Computed values

Mn3O4F2 (P21/c) | r2SCAN+U | elastic constant (C46) -22.7 GPa
Ba8SrPt4 (C2/m) | r²SCAN | elastic constant (C11) 31.4 GPa | elastic constant (C12) 12.0 GPa | elastic constant (C13) 10.9 GPa | elastic constant (C22) 35.5 GPa | elastic constant (C23) 13.9 GPa | elastic constant (C33) 30.4 GPa
SrMg₆Al₂ (P4/mmm) | r²SCAN | elastic constant (C11) 78.5 GPa | elastic constant (C12) 9.9 GPa | elastic constant (C13) 33.8 GPa | elastic constant (C33) 50.9 GPa | elastic constant (C44) 35.6 GPa | elastic constant (C66) 26.1 GPa
Sc₂PtSb (Amm2) | r²SCAN | elastic constant (C44) 35.5 GPa | elastic constant (C55) 57.5 GPa | elastic constant (C66) 74.8 GPa